We ran r²SCAN on K2Pd2Sn (P-3m1) and found that its volume of the unit cell (5 atoms) is 186.1 Å³ and its volume per atom is 37.21 Å³. When tetragonal Y₃Sn₆N₁₁ (P4bm) is calculated with PET-OMAD-S (machine-learned potential), the unit cell volume is 639.6 Å³ and the number of formula units Z is 2. When ZrSi3C2Ge2 (P3m1) is calculated with rev-vdW-DF2, the unit cell volume is 124.8 Å³, the number of formula units Z is 1 and the volume per atom is 15.60 Å³. When BaSr2RuSb2O6 (P3m1) is calculated with PBEsol, the unit-cell volume is 186.7 Å³ and the number of atoms in the cell is 12. We ran r²SCAN+rVV10 on orthorhombic Ba₄Au₃Ga (Pmm2) and found that its volume of the unit cell is 266.1 Å³ and its number of atoms in the cell is 8. We ran rev-vdW-DF2 on tetragonal CuSnO₂ (P4mm) and found that its unit-cell volume (4 atoms) is 64.02 Å³. When orthorhombic Zn₈B₁₂O₂₅ (Amm2) is calculated with r²SCAN+rVV10, the volume of the unit cell (Z = 2) is 806.4 Å³ and the volume per atom is 8.960 Å³. When fcc Cu is calculated with PBEsol, the cell volume V (4 atoms) is 45.35 Å³ and the volume per atom is 11.34 Å³. We ran r²SCAN on monoclinic VCrGe₂ (C2/m) and found that its unit cell volume is 1137 Å³ and its number of formula units Z is 18. We ran MACE-MPA-0 (machine-learned potential) on rhombohedral ScZr₃Co₈ (R3m) and found that its cell volume (hexagonal axes) is 498.1 Å³ and its number of formula units Z is 3. We ran PBEsol on D022 HfAl₃ and found that its unit cell volume is 135.5 Å³ and its number of formula units Z is 2. When Al4Te4BrClI2 (P1) is calculated with r²SCAN+D3(BJ), the unit cell volume is 423.6 Å³ and the number of formula units Z is 1. We ran HSE06 on rhombohedral Au₃Sn₂Pb (R32) and found that its unit-cell volume (hexagonal axes) is 858.9 Å³ and its number of atoms in the cell is 36. When CsZn2UCl8 (R-3) is calculated with r²SCAN+U, the unit cell volume (hexagonal axes, Z = 3) is 1059 Å³. When MnP-type NiSi is calculated with PBEsol, the unit cell volume is 94.57 Å³ and the number of formula units Z is 4. We ran r²SCAN+rVV10 on claudetite (As₂O₃) and found that its cell volume V (Z = 4) is 303.6 Å³. We ran SevenNet-0 (machine-learned potential) on monoclinic Ag₂CdSiSSe₃ (Cm) and found that its volume of the conventional unit cell is 411.6 Å³ and its number of atoms in the cell is 16. We ran r²SCAN+U on AlVSi2O8 (C2) and found that its volume of the unit cell is 416.9 Å³, its number of formula units Z is 2 and its volume per atom is 17.37 Å³. We ran r²SCAN+rVV10 on monoclinic FeScAlCrTe₆ (Cm) and found that its cell volume V is 584.4 Å³ and its number of atoms in the cell is 20. When CuO (P63mc) is calculated with TPSS, the volume of the conventional unit cell is 45.73 Å³ and the number of atoms in the cell is 4. We ran r²SCAN+rVV10 on NaOH (Ama2) and found that its unit cell volume (Z = 4) is 111.2 Å³ and its volume per atom is 9.270 Å³. When rhombohedral Ge₂HfN₄ (R3m) is calculated with PBEsol, the unit-cell volume (hexagonal axes) is 472.0 Å³ and the number of formula units Z is 6. When Zr3SiO8 (Amm2) is calculated with LDA, the unit-cell volume is 249.4 Å³ and the number of formula units Z is 2. When tetragonal CsVH₃ (P4/mmm) is calculated with r²SCAN+rVV10, the unit cell volume is 162.8 Å³ and the number of formula units Z is 2.